- Co2 Ge2 Ho1 (I4/mmm, tetragonal): PBE unit cell volume 157.4 Å³, number of atoms in the cell 10
- Hf1 N7 Nb5 W1 (I4mm, tetragonal): r2SCAN unit cell volume (28 atoms) 302.7 Å³
- Be2 C2 V1 (P-3m1, trigonal): r2SCAN unit cell volume (Z = 1) 38.20 Å³
- Ca2 In2 S5 (P-3m1, trigonal): r2SCAN+rVV10 unit cell volume 224.3 Å³, number of atoms in the cell 9
- Pb2Si4C3Ge3 (P3m1): rev-vdW-DF2 unit cell volume 216.1 Å³, number of formula units Z 1, volume per atom 18.01 Å³
- Bi1 Te3 Y1 (R-3m, rhombohedral): r2SCAN+rVV10 unit cell volume (hexagonal axes) 1051 Å³, number of formula units Z 6
- Cl1 Cs1 O4 (Cmcm, orthorhombic): r2SCAN unit cell volume 466.6 Å³, number of formula units Z 4
- Y2S3 (Pbcn): r2SCAN unit cell volume 489.0 Å³, number of atoms in the cell 20, volume per atom 24.45 Å³
- Ca4BiBr5 (C2/m): r2SCAN+rVV10 unit cell volume 660.4 Å³, number of formula units Z 2
- Hf3Te2Se4 (P31m): r2SCAN+rVV10 unit cell volume 246.2 Å³, number of atoms in the cell 9
- C12H10Cl2N2S2 (Cc): r2SCAN+rVV10 unit cell volume (112 atoms) 1268 Å³
- Te4Se5 (P3m1): r2SCAN+rVV10 unit cell volume (Z = 1) 255.5 Å³
- C5 Mo6 (C2/m, monoclinic): PET-OMat-S (machine-learned potential) unit cell volume (22 atoms) 250.2 Å³, volume per atom 11.37 Å³
- In2AlN2As (I-4m2): PET-OMAD-S (machine-learned potential) unit cell volume 202.0 Å³, number of formula units Z 2
- Br3 Ca1 Sb1 Sr2 (P4/mmm, tetragonal): PBEsol unit cell volume 244.5 Å³, number of atoms in the cell 7
- C3 Ca3 Se1 (P-6m2, hexagonal): HSE06 unit cell volume (7 atoms) 133.2 Å³